With GGA-PBEsol, we obtain for GeI3Tl in #62 a unit cell volume of 696.2 Å³ and a number of formula units Z of 4.
With SCAN+rVV10, we obtain for AsRuTa in #216 a unit cell volume (Z = 4) of 204.6 Å³ and a volume per atom of 17.05 Å³.
With r2SCAN+rVV10, we obtain for S5Y2Zr in #62 a unit cell volume of 646.1 Å³, a number of atoms in the cell of 32 and a volume per atom of 20.19 Å³.
Calculations on Ca3Au3PSb2 in P-6 with GGA-PBEsol yield a unit cell volume of 197.3 Å³, a number of formula units Z of 1 and a volume per atom of 21.92 Å³.
Calculations on Cd8S7SeTe4Zn4 in #1 with r²SCAN yield a unit cell volume of 637.4 Å³ and a number of atoms in the cell of 24.
With r²SCAN, we obtain for Mg2PtSi in #216 a unit cell volume (16 atoms) of 248.8 Å³.
With PET-OMAD-S (machine-learned potential), we obtain for N4Sc2SnZn in #6 a unit cell volume (8 atoms) of 110.2 Å³.
With r2SCAN+rVV10, we obtain for Mo5V3 in #229 a unit cell volume (16 atoms) of 233.8 Å³.
With GGA-PBE, we obtain for CoPd3Si8 in #47 a unit cell volume (12 atoms) of 184.8 Å³.
Calculations on H2Li3Pt3 in #65 with GGA-PBEsol yield a unit cell volume (16 atoms) of 166.2 Å³ and a volume per atom of 10.39 Å³.
Calculations on CaF6Pd in #148 with MACE-MPA-0 (machine-learned potential) yield a unit cell volume (hexagonal axes) of 391.5 Å³ and a number of formula units Z of 3.
With PET-OMat-S (machine-learned potential), we obtain for Ni3Se2Tl2 in #166 a unit cell volume (hexagonal axes, Z = 3) of 395.9 Å³.
With r2SCAN+rVV10, we obtain for C10H14Cl6Ga2S2 in #15 a unit cell volume (136 atoms) of 1903 Å³ and a volume per atom of 13.99 Å³.
With r2SCAN+rVV10, we obtain for CsPrS2 in P63/mmc a unit cell volume (Z = 2) of 250.6 Å³.
Calculations on BiS2Te in #5 with LDA yield a unit cell volume (16 atoms) of 447.2 Å³.
With LDA, we obtain for C12H12O4 in #12 a unit cell volume (Z = 2) of 442.5 Å³ and a volume per atom of 7.902 Å³.
With LDA, we obtain for beryllium telluride (BeTe) in #216 a unit cell volume of 171.3 Å³, a number of formula units Z of 4 and a volume per atom of 21.41 Å³.
Calculations on MnNb2Zr in #123 with GGA-PBEsol yield a unit cell volume of 67.09 Å³ and a number of formula units Z of 1.
With optB88-vdW, we obtain for W2IrCu in Fmmm a unit cell volume (16 atoms) of 234.5 Å³ and a volume per atom of 14.65 Å³.
Calculations on trigonal cesium antimony bromide with GGA-PBE yield a unit cell volume (14 atoms) of 573.0 Å³.
Calculations on cubic Laves phase HfZn2 with rVV10 yield a unit cell volume of 400.6 Å³ and a number of atoms in the cell of 24.
With HSE, we obtain for AgZnPO4 in I-4 a unit cell volume of 202.4 Å³ and a number of formula units Z of 2.
Calculations on NaCaNbSiO6 in R3 with r²SCAN yield a unit cell volume (hexagonal axes, Z = 3) of 311.1 Å³ and a volume per atom of 10.37 Å³.
Calculations on hexagonal cadmium sulfide with WC yield a unit cell volume (4 atoms) of 98.05 Å³ and a volume per atom of 24.51 Å³.